Crystal; Symmetry; Theory; Result
CuAu2Si; Imm2; r²SCAN; "Vzz at the Cu nucleus -2.04 ×10²¹ V/m²; magnitude of CQ(Cu) 10.8 MHz; highest zero-field quadrupole resonance frequency of the Cu nuclei 5.42 MHz; Vzz at the Si nucleus -4.26 ×10²¹ V/m²; (Vxx − Vyy)/Vzz at the Si site 0.90"
GaInHf6; P4/mmm; r²SCAN; "Vzz at the In nucleus 0.75 ×10²¹ V/m²; (Vxx − Vyy)/Vzz at the In site 0.00; magnitude of CQ(In) 14.0 MHz; highest zero-field quadrupole resonance frequency of the In nuclei 2.34 MHz; Vzz at the Ga nucleus -0.60 ×10²¹ V/m²; (Vxx − Vyy)/Vzz at the Ga site 0.00"
Ag2BaSiTe2Se2; C2; r2SCAN+rVV10; "Vzz at the Ba nucleus -2.51 ×10²¹ V/m²; (Vxx − Vyy)/Vzz at the Ba site 0.15; magnitude of CQ(Ba) 14.3 MHz; highest zero-field quadrupole resonance frequency of the Ba nuclei 7.20 MHz; Vzz at the Si nucleus -1.03 ×10²¹ V/m²; (Vxx − Vyy)/Vzz at the Si site 0.25"
CuSbOTe; Pbcm; r²SCAN; "Vzz at the Cu nucleus 2.90 ×10²¹ V/m²; (Vxx − Vyy)/Vzz at the Cu site 0.23; magnitude of CQ(Cu) 15.4 MHz; highest zero-field quadrupole resonance frequency of the Cu nuclei 7.79 MHz; Vzz at the O nucleus -8.53 ×10²¹ V/m²; (Vxx − Vyy)/Vzz at the O site 0.53"
BaPdCu; P-6m2; r²SCAN; "Vzz at the Ba nucleus -9.47 ×10²¹ V/m²; (Vxx − Vyy)/Vzz at the Ba site 0.00; magnitude of CQ(Ba) 54.1 MHz; highest zero-field quadrupole resonance frequency of the Ba nuclei 27.0 MHz; Vzz at the Pd nucleus 7.70 ×10²¹ V/m²; (Vxx − Vyy)/Vzz at the Pd site 0.00"
BiSr2Te; Cmcm; r2SCAN+rVV10; "Vzz at the Bi nucleus 63.5 ×10²¹ V/m²; (Vxx − Vyy)/Vzz at the Bi site 1; magnitude of CQ(Bi) 648 MHz; highest zero-field quadrupole resonance frequency of the Bi nuclei 98.8 MHz; Vzz at the Te nucleus -1.24 ×10²¹ V/m²; (Vxx − Vyy)/Vzz at the Te site 0.09"
La2Pt4AuSn3; P-4m2; r²SCAN; "Vzz at the La nucleus -3.01 ×10²¹ V/m²; (Vxx − Vyy)/Vzz at the La site 0.85; magnitude of CQ(La) 15.0 MHz; highest zero-field quadrupole resonance frequency of the La nuclei 2.96 MHz"
WTaAgO6; R3; r²SCAN; "Vzz at the W nucleus 5.38 ×10²¹ V/m²; (Vxx − Vyy)/Vzz at the W site 0.00"
BiPd2Ca2; Immm; r²SCAN; "Vzz at the Ca nucleus 1.82 ×10²¹ V/m²; (Vxx − Vyy)/Vzz at the Ca site 0.51; magnitude of CQ(Ca) 1.79 MHz; highest zero-field quadrupole resonance frequency of the Ca nuclei 0.374 MHz; Vzz at the Pd nucleus 12.9 ×10²¹ V/m²; (Vxx − Vyy)/Vzz at the Pd site 0.35"
AgCa3O4; Pm-3m; r²SCAN; "Vzz at the Ag nucleus 0.00 ×10²¹ V/m²; Vzz at the Ca nucleus -0.27 ×10²¹ V/m²; (Vxx − Vyy)/Vzz at the Ca site 0.00; magnitude of CQ(Ca) 0.266 MHz; highest zero-field quadrupole resonance frequency of the Ca nuclei 0.057 MHz"
Ga3Au4AgBa2; P-4m2; r²SCAN; "Vzz at the Ba nucleus -2.28 ×10²¹ V/m²; (Vxx − Vyy)/Vzz at the Ba site 0.36; magnitude of CQ(Ba) 13.0 MHz; highest zero-field quadrupole resonance frequency of the Ba nuclei 6.63 MHz; Vzz at the Ag nucleus 5.62 ×10²¹ V/m²; (Vxx − Vyy)/Vzz at the Ag site 0.00"
Sn3Zn3La2; Pmmm; r²SCAN; "Vzz at the La nucleus 1.80 ×10²¹ V/m²; (Vxx − Vyy)/Vzz at the La site 0.45; magnitude of CQ(La) 8.97 MHz; highest zero-field quadrupole resonance frequency of the La nuclei 1.88 MHz"